Hf3NbFe8 [R3m] / DFT-r2SCAN / E_f: -0.19 eV atom⁻¹
Sn3Ge2C [I-4m2], under uniaxial strain of +2% in the [001] direction, other dimensions fixed / DFT-r2SCAN / lowest ω_opt(Γ) (< 0 if imaginary): 53.58 1/cm